First-principles data

crystal  functional  remark  result
vertical SnS/GeS heterostructure of monolayers  r²SCAN+rVV10  -  interlayer binding energy per unit area 20.52 meV/Å^2; interlayer distance d 3.182 Å; interface dipole potential step -0.076 eV
vertical Mo0.5W0.5S2/MoTe2 heterostructure of monolayers  r²SCAN+rVV10  -  interlayer binding energy per unit area 17.48 meV/Å^2; interlayer distance d 3.646 Å; interface dipole potential step 0.091 eV
vertical CdBr2/GaSe heterostructure of monolayers  r²SCAN+rVV10  -  interlayer binding energy per unit area 10.6 meV/Å^2; interlayer distance d 3.56 Å; interface dipole potential step -0.0245 eV
In2Se3-up on BiTeI  r²SCAN+rVV10  -  interlayer binding energy per unit area 11.08 meV/Å^2; interlayer distance d 3.586 Å; interface dipole potential step 0.069 eV
vertical SnS/arsenene heterostructure of monolayers  r²SCAN+rVV10  -  interlayer binding energy per unit area 17.67 meV/Å^2; interlayer distance d 3.374 Å; interface dipole potential step -0.057 eV
vertical WTeS/MoSeTe heterostructure of monolayers  r²SCAN+rVV10  -  interlayer binding energy per unit area 18.0 meV/Å^2; interlayer distance d 3.63 Å; interface dipole potential step 0.140 eV
vertical PtTeS/MoTe2 heterostructure of monolayers  r²SCAN+rVV10  unreliable, as it has next to no gap  interlayer binding energy per unit area 17.27 meV/Å^2; interlayer distance d 3.471 Å; interface dipole potential step 0.49 eV
GeI2 on In2Se3-oct  r²SCAN+rVV10  -  interlayer binding energy per unit area 11.4 meV/Å^2; interlayer distance d 3.63 Å; interface dipole potential step -0.138 eV
vertical HfSe3/PbI2 heterostructure of monolayers  r²SCAN+rVV10  -  interlayer binding energy per unit area 11.55 meV/Å^2; interlayer distance d 3.655 Å
BiTeCl on phosphorene  r²SCAN+rVV10  unreliable, as it has next to no gap  interlayer binding energy per unit area 12.04 meV/Å^2; interlayer distance d 3.40 Å
MoSe2 on MoSi2N4  r²SCAN+rVV10  -  interlayer binding energy per unit area 18.88 meV/Å^2; interlayer distance d 3.393 Å; interface dipole potential step 0.146 eV
GeH on PbI2  r²SCAN+rVV10  -  interlayer binding energy per unit area 6.59 meV/Å^2; interlayer distance d 2.855 Å; interface dipole potential step 0.034 eV
vertical Mo0.5W0.5Se2/WTeSe heterostructure of monolayers  r²SCAN+rVV10  -  interlayer binding energy per unit area 17.5 meV/Å^2; interlayer distance d 3.54 Å; interface dipole potential step -0.00535 eV
HfSeS on Mo0.25W0.75Te2  r²SCAN+rVV10  unreliable, as it has next to no gap  interlayer binding energy per unit area 15.53 meV/Å^2; interlayer distance d 3.604 Å; interface dipole potential step 0.124 eV
vertical HfSe3/Bi2Te3 heterostructure of monolayers  r²SCAN+rVV10  -  interlayer binding energy per unit area 15.1 meV/Å^2; interlayer distance d 3.58 Å; interface dipole potential step -0.0740 eV
vertical GaSe/SnS heterostructure of monolayers  r²SCAN+rVV10  -  interlayer binding energy per unit area 15.1 meV/Å^2; interlayer distance d 3.50 Å; interface dipole potential step -0.0580 eV
vertical PtS2/ZrSeS heterostructure of monolayers  r²SCAN+rVV10  -  interlayer binding energy per unit area 14.23 meV/Å^2; interlayer distance d 3.31 Å; interface dipole potential step -0.016 eV
vertical Bi2Te2Se/SnSe2 heterostructure of monolayers  r²SCAN+rVV10  -  interlayer binding energy per unit area 13.5 meV/Å^2; interlayer distance d 3.54 Å; interface dipole potential step -0.0822 eV
vertical WSeS/WS2 heterostructure of monolayers  r²SCAN+rVV10  -  interlayer binding energy per unit area 17.8 meV/Å^2; interlayer distance d 3.41 Å; interface dipole potential step 0.00763 eV
vertical GeI2/HfS3 heterostructure of monolayers  r²SCAN+rVV10  -  interlayer binding energy per unit area 13.11 meV/Å^2; interlayer distance d 3.564 Å; interface dipole potential step -0.009 eV
vertical HfS2/WS2 heterostructure of monolayers  r²SCAN+rVV10  -  interlayer binding energy per unit area 15.76 meV/Å^2; interlayer distance d 3.402 Å; interface dipole potential step 0.027 eV
Mo0.75W0.25Se2 on MoSTe  r²SCAN+rVV10  -  interlayer binding energy per unit area 18.04 meV/Å^2; interlayer distance d 3.741 Å; interface dipole potential step 0.128 eV
Mo0.25W0.75Se2 on PtSe2  r²SCAN+rVV10  -  interlayer binding energy per unit area 15.90 meV/Å^2; interlayer distance d 3.495 Å; interface dipole potential step -0.064 eV
vertical Mo0.25W0.75Te2/MoTe2 heterostructure of monolayers  r²SCAN+rVV10  -  interlayer binding energy per unit area 17.07 meV/Å^2; interlayer distance d 3.901 Å; interface dipole potential step 0.011 eV
vertical MgAl2Se4/SnS2 heterostructure of monolayers  r²SCAN+rVV10  unreliable, as it has next to no gap  interlayer binding energy per unit area 11.91 meV/Å^2; interlayer distance d 3.54 Å
vertical PtTeSe/GaSe heterostructure of monolayers  r²SCAN+rVV10  -  interlayer binding energy per unit area 13.23 meV/Å^2; interlayer distance d 3.488 Å; interface dipole potential step 0.134 eV
vertical ZnPS3/WSe2 heterostructure of monolayers  r²SCAN+rVV10  -  interlayer binding energy per unit area 15.6 meV/Å^2; interlayer distance d 3.55 Å; interface dipole potential step -0.0301 eV
vertical InSe/SnSe2 heterostructure of monolayers  r²SCAN+rVV10  -  interlayer binding energy per unit area 12.0 meV/Å^2; interlayer distance d 3.49 Å; interface dipole potential step -0.0232 eV